r²SCAN with HSE06 band edges run on rhombohedral BaTiO3, point defect La_Ti (remark: further charges may be stable) finished: ZPL (e⁻ capture at q = 0) = 3.41 eV, d_FC (electron capture, initial charge state 0) = 1.18 eV, average phonon energy ⟨ħω⟩ for electron trapping at a defect of charge 0 = 52 meV, lower-bound Huang-Rhys factor for capture of an electron by the defect with charge 0 = 22.8, classical barrier height E_b for radiationless electron capture at defect charge 0 = 1.05 eV, free-to-bound emission peak (radiative electron capture, initial q = 0) = 2.23 eV
r²SCAN with HSE06 band edges run on YAlTeO6 (space group P-31c), point defect V_Y finished: ZPL (e⁻ capture at q = -2) = 3.20 eV, d_FC (electron capture, initial charge state -2) = 1.36 eV, average phonon energy ⟨ħω⟩ for electron trapping at a defect of charge -2 = 69 meV, lower-bound Huang-Rhys factor for capture of an electron by the defect with charge -2 = 19.6, classical barrier height E_b for radiationless electron capture at defect charge -2 = 0.63 eV, free-to-bound emission peak (radiative electron capture, initial q = -2) = 1.85 eV
r²SCAN with HSE06 band edges run on Zn2As2O7 (space group C2/c), N on O's site, site 8f at 0.13 0.5 0.77 finished: ZPL (e⁻ capture at q = 0) = 2.35 eV, d_FC (electron capture, initial charge state 0) = 0.94 eV, average phonon energy ⟨ħω⟩ for electron trapping at a defect of charge 0 = 66 meV, lower-bound Huang-Rhys factor for capture of an electron by the defect with charge 0 = 14.2
r²SCAN with HSE06 band edges run on SrTiO3 (space group R-3c), point defect Eu_Sr (remark: By its imaginary polar vibration the perfect crystal would distort at 0 K, and these numbers are for the undistorted form) finished: ZPL for capture of a valence-band hole (initial charge state 0) = 2.21 eV, relaxation energy for hole capture in charge state 0 = 0.55 eV, ⟨ħω⟩ (h⁺ capture, initial q = 0) = 59 meV, lower-bound Huang-Rhys factor for capture of a hole by the defect with charge 0 = 9.4, classical activation barrier to radiationless hole capture at a centre of charge 0 = 1.24 eV, luminescence peak if a centre of charge 0 captures a hole radiatively = 1.65 eV
r²SCAN with HSE06 band edges run on Ba3MgNb2O9 (space group P-3m1), point defect F_O, site 6i at 0.17 0.83 0.67 (remark: further charges may be stable) finished: ZPL for capture of a valence-band hole (initial charge state 0) = 3.81 eV, relaxation energy for hole capture in charge state 0 = 0.88 eV, ⟨ħω⟩ (h⁺ capture, initial q = 0) = 78 meV, lower-bound Huang-Rhys factor for capture of a hole by the defect with charge 0 = 11.4, classical activation barrier to radiationless hole capture at a centre of charge 0 = 2.42 eV, luminescence peak if a centre of charge 0 captures a hole radiatively = 2.92 eV
r²SCAN+rVV10 with HSE06 band edges run on 2H-MoS2, point defect Y_Mo (remark: further charges may be stable) finished: ZPL (e⁻ capture at q = 0) = 1.32 eV, d_FC (electron capture, initial charge state 0) = 0.02 eV, free-to-bound emission peak (radiative electron capture, initial q = 0) = 1.30 eV, PL band width W(300 K) for electron capture by the 0 state = 0.07 eV
r²SCAN with HSE06 band edges run on orthorhombic SrSnO3 (space group Pnma), Sr vacancy finished: ZPL (e⁻ capture at q = -1) = 2.21 eV, d_FC (electron capture, initial charge state -1) = 1.00 eV, average phonon energy ⟨ħω⟩ for electron trapping at a defect of charge -1 = 49 meV, lower-bound Huang-Rhys factor for capture of an electron by the defect with charge -1 = 20.3, classical barrier height E_b for radiationless electron capture at defect charge -1 = 0.36 eV, free-to-bound emission peak (radiative electron capture, initial q = -1) = 1.21 eV
r²SCAN with HSE06 band edges run on yttrium aluminum garnet (Y3Al5O12), point defect Cr_Y (remark: further charges may be stable) finished: ZPL for capture of a valence-band hole (initial charge state -1) = 4.25 eV, relaxation energy for hole capture in charge state -1 = 1.46 eV, ⟨ħω⟩ (h⁺ capture, initial q = -1) = 48 meV, lower-bound Huang-Rhys factor for capture of a hole by the defect with charge -1 = 30.3, classical activation barrier to radiationless hole capture at a centre of charge -1 = 1.34 eV, luminescence peak if a centre of charge -1 captures a hole radiatively = 2.79 eV
r²SCAN with HSE06 band edges run on ferroelectric orthorhombic HfO2, point defect K_i (remark: further charges may be stable) finished: ZPL for capture of a valence-band hole (initial charge state 0) = 4.61 eV, relaxation energy for hole capture in charge state 0 = 1.22 eV, ⟨ħω⟩ (h⁺ capture, initial q = 0) = 57 meV, lower-bound Huang-Rhys factor for capture of a hole by the defect with charge 0 = 21.4, classical activation barrier to radiationless hole capture at a centre of charge 0 = 2.36 eV, luminescence peak if a centre of charge 0 captures a hole radiatively = 3.39 eV
r²SCAN with HSE06 band edges run on HfAs2O7 (space group P2_1/c), point defect Si_As, site 4e at 0.28 0.69 0.57 (remark: further charges may be stable) finished: ZPL (e⁻ capture at q = 0) = 4.24 eV, d_FC (electron capture, initial charge state 0) = 1.60 eV, average phonon energy ⟨ħω⟩ for electron trapping at a defect of charge 0 = 66 meV, lower-bound Huang-Rhys factor for capture of an electron by the defect with charge 0 = 24.4, classical barrier height E_b for radiationless electron capture at defect charge 0 = 1.08 eV, free-to-bound emission peak (radiative electron capture, initial q = 0) = 2.63 eV
r²SCAN+rVV10 with HSE06 band edges run on C2H4K2N2O5 (space group P2_1/c), point defect V_H, site 4e at 0.41 0.15 1.01 finished: ZPL for capture of a valence-band hole (initial charge state -1) = 2.35 eV, relaxation energy for hole capture in charge state -1 = 0.93 eV, ⟨ħω⟩ (h⁺ capture, initial q = -1) = 136 meV, classical activation barrier to radiationless hole capture at a centre of charge -1 = 0.55 eV, luminescence peak if a centre of charge -1 captures a hole radiatively = 1.42 eV, PL FWHM (300 K, hole capture, initial charge -1) = 0.84 eV
r²SCAN with HSE06 band edges run on tetragonal As2O5, point defect N_O, site 8b at 0.02 0.76 0.67 finished: ZPL for capture of a valence-band hole (initial charge state -1) = 2.34 eV